Calculated properties

- InVF6 in R-3, no. 148: r2SCAN+U absolute value of the nuclear quadrupole coupling constant of vanadium 10.3 MHz, V NQR frequency ν_NQR (highest line) 2.21 MHz, electric field gradient V_zz at F 10.9 ×10²¹ V/m², F quadrupolar asymmetry parameter η_Q 0.13